{"formula": "P6/mmm ScB2(0001) on Imm2 Cu2GeTe3(101)", "xc": "r2SCAN+rVV10", "work of separation W_sep [J/m^2]": 2.39, "shortest nearest-neighbour distance across the interface [Å]": 2.63, "Φ(ScB2) − Φ(Cu2GeTe3) [eV]": -0.584}
{"formula": "InGaSb2(100) (P-4m2) [zincblende (110)] on top of KI(100) (Fm-3m)", "xc": "r2SCAN+rVV10", "work of separation W_sep [J/m^2]": 0.188, "shortest nearest-neighbour distance across the interface [Å]": 3.11, "potential step due to the interface dipole [eV]": 0.722}
{"formula": "P-4m2 CdZnTe2(100) [zincblende (110)] on Pnma LaYO3(001)", "xc": "r2SCAN+rVV10", "work of separation W_sep [J/m^2]": 1.17, "shortest nearest-neighbour distance across the interface [Å]": 1.94}
{"formula": "BaZrN2(001) (P4/nmm) on top of NaBr(100) (Fm-3m), coincidence cell 2", "xc": "r2SCAN+rVV10", "work of separation W_sep [J/m^2]": 0.294, "shortest nearest-neighbour distance across the interface [Å]": 2.49, "potential step due to the interface dipole [eV]": -0.608}
{"formula": "W(110) bonded to N-terminated Ti3AlN(001) (antiperovskite structure)", "xc": "r2SCAN+rVV10", "work of separation W_sep [J/m^2]": 3.96, "adhesion work (no more than twice the surface energy of the metal) [J/m^2]": 3.96, "contact angle (CA) [degrees]": 89.3, "interface spacing [Å]": 2.18}
{"formula": "SrZn2P2(0001) (P-3m1) on top of InP(111)B (F-43m)", "xc": "r2SCAN+rVV10", "work of separation W_sep [J/m^2]": 1.15, "shortest nearest-neighbour distance across the interface [Å]": 2.36, "potential step due to the interface dipole [eV]": 0.292}
{"formula": "Cmcm InVO4(010) on P212121 BaGeO3(001)", "xc": "r2SCAN+rVV10", "work of separation W_sep [J/m^2]": 0.86, "shortest nearest-neighbour distance across the interface [Å]": 2.16, "potential step due to the interface dipole [eV]": 3.37}
{"formula": "Pd(001) on TiC(001) (rock salt structure)", "xc": "r2SCAN+rVV10", "remark": "this method failed its lab check", "work of separation W_sep [J/m^2]": 3.02, "adhesion work (no more than twice the surface energy of the metal) [J/m^2]": 3.02, "contact angle (CA) [degrees]": 64}
{"formula": "ZrSi2(010) (Cmcm) on top of ScGe(001) (Cmcm), coincidence cell 3", "xc": "r2SCAN+rVV10", "work of separation W_sep [J/m^2]": 2.45, "shortest nearest-neighbour distance across the interface [Å]": 2.68, "Φ(ZrSi2) − Φ(ScGe) [eV]": 0.534}
{"formula": "GaSb(111)A (F-43m) on top of BaAl2O4(0001) (P6322)", "xc": "r2SCAN+rVV10", "work of separation W_sep [J/m^2]": 0.985, "shortest nearest-neighbour distance across the interface [Å]": 1.96, "potential step due to the interface dipole [eV]": 2.74}
{"formula": "Ru(0001) (P63/mmc) on top of K2PdCl4(001) (P4/mmm)", "xc": "r2SCAN+rVV10", "remark": "this method failed a lab check: work of separation", "work of separation W_sep [J/m^2]": 0.22}
{"formula": "HfSi2(021) (Cmcm) on top of LaZn(110) (Pm-3m)", "xc": "r2SCAN+rVV10", "work of separation W_sep [J/m^2]": 2.59, "shortest nearest-neighbour distance across the interface [Å]": 2.44, "Φ(HfSi2) − Φ(LaZn) [eV]": 1.68}